tetragonal NiCa2N2 (#139), neutral calcium vacancy, Ca-rich by r2SCAN -> unrelaxed formation energy 6.73 eV, change of net moment 0.0 μB